Calculated properties

With PBEsol, we obtain for Hf3RhFe2Al3 (P-62m) a calculated band gap of 0.00 eV.
Calculations on CsRbSiOSeS (C2/m) with HSE06 yield a calculated band gap of 4.11 eV.
Calculations on AgZn3 (Pmm2) with r2SCAN yield a calculated band gap of 0.00 eV. When Ag0.25Zn0.75 (alloy, P63/mmc) is measured, the band gap is 0 eV (a metal, no gap).
Calculations on La2AsTe (R-3m) (+1% (11-20) biaxial strain) with r2SCAN yield a calculated band gap of 0.00 eV.
With r2SCAN, we obtain for La2GdB10O19 (C2) a calculated band gap of 1.25 eV.
With HSE06, we obtain for Cu2O (Cmcm) a calculated band gap of 1.90 eV. Experiment gives Cu2O (phase not stated) a band gap of 2.17 eV (single crystal, 4.2 K, series limit of yellow exciton, single-photon absorption).
With HSE06, we obtain for Cs3(NH3)4H3 (I-43d) a calculated band gap of 5.23 eV.
Calculations on YReCo4 (F-43m) with PBEsol yield a calculated band gap of 0.00 eV.